{"formula": "PuNaRbF6", "sg": "P-31c, #163", "xc": "r2SCAN meta-GGA", "absolute local spin moment on Pu including SOC [μ_B]": 3.35, "total spin moment (SOC included) [μB per formula unit]": 3.86}
{"formula": "PuCdAgO5", "sg": "C2/c, #15", "xc": "r²SCAN+U", "absolute local spin moment on Pu including SOC [μ_B]": 0.98}
{"formula": "Ni7Te6O18Cl2", "sg": "R-3, #148", "xc": "r²SCAN+U", "absolute local spin moment on Ni including SOC [μ_B]": 1.68}
{"formula": "SnCe2Tl3S6", "sg": "C2/m, #12", "xc": "r²SCAN+rVV10", "absolute local spin moment on Ce including SOC [μ_B]": 0.55}
{"formula": "Fe9Ta2La", "sg": "R-3m, #166", "xc": "r2SCAN meta-GGA", "absolute local spin moment on La including SOC [μ_B]": 0.26, "absolute local spin moment on Ta including SOC [μ_B]": 0.68, "total spin moment (SOC included) [μB per formula unit]": 18.76}
{"formula": "Ac3PdO6", "sg": "P-1", "xc": "r2SCAN meta-GGA", "absolute local spin moment on Pd including SOC [μ_B]": 0.39}
{"formula": "Cr6HfGe6", "sg": "Amm2, #38", "xc": "r2SCAN meta-GGA", "absolute local spin moment on Cr including SOC [μ_B]": 2.48}
{"formula": "Al6Ir5Mn", "sg": "Cmmm, #65", "xc": "r2SCAN meta-GGA", "absolute local spin moment on Mn including SOC [μ_B]": 1.63}
{"formula": "K3CeTh2Se6", "sg": "C2/m", "xc": "r²SCAN+rVV10", "absolute local spin moment on Ce including SOC [μ_B]": 1.10}
{"formula": "Sr2Mn3Sb2O2", "sg": "I4/mmm", "xc": "r2SCAN meta-GGA", "absolute local spin moment on Mn including SOC [μ_B]": 4.00}
{"formula": "MnMg30BiO32", "sg": "P4/mmm, #123", "xc": "r²SCAN+U", "absolute local spin moment on Mn including SOC [μ_B]": 4.19}
{"formula": "PuPb2AgO6", "sg": "R3, #146", "xc": "r2SCAN meta-GGA", "absolute local spin moment on Pu including SOC [μ_B]": 1.13}
{"formula": "Pt12NiO16", "sg": "P-1, #2", "xc": "r²SCAN+U", "absolute local spin moment on Ni including SOC [μ_B]": 1.68, "total spin moment (SOC included) [μB per formula unit]": 2.02}
{"formula": "SrVTeO6", "sg": "P312", "xc": "r2SCAN meta-GGA", "absolute local spin moment on V including SOC [μ_B]": 0.77}
{"formula": "NaMgNpBr6", "sg": "P-31c", "xc": "r²SCAN+U", "absolute local spin moment on Np including SOC [μ_B]": 3.65, "total spin moment (SOC included) [μB per formula unit]": 3.88}
{"formula": "VFeIrAl", "sg": "F-43m", "xc": "r2SCAN meta-GGA", "absolute local spin moment on Fe including SOC [μ_B]": 2.21}
{"formula": "PuSb4O12", "sg": "Im-3", "xc": "r²SCAN+U", "absolute local spin moment on Pu including SOC [μ_B]": 3.68, "total spin moment (SOC included) [μB per formula unit]": 3.87}
{"formula": "Pt4Ni7", "sg": "P-1, #2", "xc": "r2SCAN meta-GGA", "absolute local spin moment on Pt including SOC [μ_B]": 0.34, "total spin moment (SOC included) [μB per formula unit]": 6.95}
{"formula": "MgFeSb6", "sg": "C2/m", "xc": "r²SCAN+rVV10", "absolute local spin moment on Fe including SOC [μ_B]": 2.25}
{"formula": "Co2ZrHf", "sg": "Fm-3m, #225", "xc": "r2SCAN meta-GGA", "absolute local spin moment on Hf including SOC [μ_B]": 0.20, "absolute local spin moment on Zr including SOC [μ_B]": 0.20, "absolute local spin moment on Co including SOC [μ_B]": 1.46, "total spin moment (SOC included) [μB per formula unit]": 1.96}
{"formula": "CoCu2Ac3O9", "sg": "P-3m1, #164", "xc": "r²SCAN+U", "absolute local spin moment on Cu including SOC [μ_B]": 0.58, "absolute local spin moment on Co including SOC [μ_B]": 1.71}
{"formula": "HgNaCsF6", "sg": "P312, #149", "xc": "r2SCAN meta-GGA", "absolute local spin moment on Hg including SOC [μ_B]": 0.58, "absolute local spin moment on F including SOC [μ_B]": 0.23}
{"formula": "Al2PtCoFe2Ti2", "sg": "P-4m2, #115", "xc": "r2SCAN meta-GGA", "absolute local spin moment on Co including SOC [μ_B]": 1.03}
{"formula": "UAcK2Se4", "sg": "P2/m, #10", "xc": "r²SCAN+rVV10", "absolute local spin moment on U including SOC [μ_B]": 2.57, "total spin moment (SOC included) [μB per formula unit]": 2.89}
{"formula": "USr2Li3S6", "sg": "C2/m, #12", "xc": "r2SCAN meta-GGA", "absolute local spin moment on U including SOC [μ_B]": 1.10}
{"formula": "Mn2PbF8", "sg": "I-42m, #121", "xc": "r²SCAN+U", "absolute local spin moment on Mn including SOC [μ_B]": 3.28, "total spin moment (SOC included) [μB per formula unit]": 8.00}
{"formula": "PtNi3", "sg": "Pmmn, #59", "xc": "r2SCAN meta-GGA", "absolute local spin moment on Ni including SOC [μ_B]": 0.88, "absolute local spin moment on Pt including SOC [μ_B]": 0.42, "total spin moment (SOC included) [μB per formula unit]": 2.85}
{"formula": "Pu3LiCl8", "sg": "R-3m, #166", "xc": "r²SCAN+rVV10", "absolute local spin moment on Pu including SOC [μ_B]": 5.13, "total spin moment (SOC included) [μB per formula unit]": 16.60}
{"formula": "PbCeAuTe3", "sg": "P21/m", "xc": "r²SCAN+rVV10", "absolute local spin moment on Ce including SOC [μ_B]": 1.04}
{"formula": "NpCu2Cl6", "sg": "P21/c, #14", "xc": "r²SCAN+U+rVV10", "absolute local spin moment on Np including SOC [μ_B]": 2.74, "total spin moment (SOC included) [μB per formula unit]": 2.87}
{"formula": "NpP2S7", "sg": "Fddd, #70", "xc": "r²SCAN+rVV10", "absolute local spin moment on Np including SOC [μ_B]": 2.81, "total spin moment (SOC included) [μB per formula unit]": 2.87}
{"formula": "CmPtAs", "sg": "P-6m2, #187", "xc": "r2SCAN meta-GGA", "Cm-site μ_spin magnitude (incl. SO coupling) [μ_B]": 6.73, "total spin moment (SOC included) [μB per formula unit]": 6.96}